First-principles data

[r2SCAN] MnCo4In5 (P4/mmm): calculated band gap = 0.00 eV